First-principles data

compound  symmetry  case  functional  remark  result
YCo3Ga2  P6/mmm, No. 191  -  DFT-r2SCAN  -  Ga 4p orbital occupancy per atom 2.5; band center ε_4p − EF of occupied Ga states -3.62 eV
Na3Sr2MoO6  C2/m, No. 12  -  r2SCAN+U  -  maximum integrated spin magnetization within an atomic sphere 0.57 μ_B
Ba2NiCuN  P4/mmm  -  DFT-r2SCAN  -  elastic shear modulus 28.3 GPa; elastic modulus (E) 73.0 GPa; Poisson's ratio σ 0.29; crystal density 5.90 g cm⁻³; bulk modulus (K) 55.5 GPa; universal anisotropy index A^U 1.8
Gd3AlS6  Cmc21  -  r2SCAN shifted to the HSE06 gap  -  index of refraction for a-polarized light (589 nm) 2.55; refractive index nb at 589 nm 2.48; refractive index n in the crystallographic c direction at λ = 589 nm 2.53
FrGdZnPo3  Cmcm, No. 63  -  r2SCAN+rVV10  -  Fr-site Vzz 8.60 ×10²¹ V/m²; EFG asymmetry (Fr) 0.49; Gd-site Vzz 4.64 ×10²¹ V/m²; EFG asymmetry (Gd) 0.36; magnitude of CQ(Gd) 143 MHz; highest NQR transition frequency for Gd 72.8 MHz
SrLa2Ag2  P4/mbm  -  DFT-r2SCAN  -  magnitude of CQ(La) 26.1 MHz; highest NQR transition frequency for La 5.00 MHz; Ag-site Vzz 5.83 ×10²¹ V/m²; EFG asymmetry (Ag) 0.85
MgPd4PtSb  P4/mmm, No. 123  -  DFT-r2SCAN  metallic, and in good metals electrons carry most of the heat  B/G 2.71; vl 4.54 km/s; transverse sound velocity 2.26 km/s; vm 2.53 km/s; Debye temperature (ΘD) 294 K; minimum lattice contribution to the thermal conductivity 0.77 W/mK
Cu2Cr3GeS8  R-3m, No. 166  -  DFT-r2SCAN  -  Cu 3d orbital occupancy per atom 9.6; band center ε_3d − EF of occupied Cu states -2.09 eV; Cr 3d orbital occupancy per atom 4.7; band center ε_3d − EF of occupied Cr states -2.21 eV; Ge 4s orbital occupancy per atom 1.3; band center ε_4s − EF of occupied Ge states -9.22 eV
Ba3Al3As5  R-3c  interstitial Ba  r2SCAN+rVV10 with HSE06 band edges  further charges may be stable  no. of unpaired electrons for defect charge +2 0.00; no. of unpaired electrons for defect charge +1 1
LiNiRuO4  Imma, No. 74  -  r2SCAN+U  -  net spin moment 0.1 μ_B/atom
C6H7N3O  C2/c, No. 15  -  r2SCAN+rVV10  -  N 2p orbital occupancy per atom 3.7; band center ε_2p − E_VBM of occupied N states -4.63 eV
Mn3CoSi4  R3  (02-21) surface  DFT-r2SCAN  -  surface energy per unit area 1.9 J/m2